First-principles data

NbI₂Br₃ (C2/m) by r²SCAN+D4 -> magnetic moment 0.0 μB per atom